First-principles data

Within r2SCAN+U, CaCr(PO4)2 (C2/m) is found to have a shortest P–O distance of 1.50 Å, a shortest Cr–O distance of 1.83 Å and a shortest Ca–O distance of 2.37 Å.